germanium-IV(110), 7.3 Å film with H-terminated surfaces by LDA => calculated band-gap energy 0.6 eV
galena (lead sulfide), +2.4% equibiaxial strain in (001) by B3LYP => calculated band-gap energy 1.6 eV [experiment: unstrained PbS (NaCl type, Fm-3m): band gap = 0.42 eV (300 K, direct)]
HgZn2S2Te (space group P3m1) by PBEsol => calculated band-gap energy 0.0 eV
ordered Ge₀.₇₅Si₀.₂₅ (space group P4̄m2, No. 115), +3% (001) biaxial strain, out-of-plane dimension fixed by GFN1-xTB (tight binding) => calculated band-gap energy 0.1 eV